{"formula": "calcium fluorotitanate (CaTiF6)", "sg": "Fm-3m", "xc": "LDA", "cell volume (32 atoms) [Å³]": 533.6}
{"formula": "BeHfGe", "sg": "P6_3/mmc", "xc": "r2SCAN", "cell volume V [Å³]": 87.72, "number of formula units Z": 2, "volume per atom [Å³]": 14.62}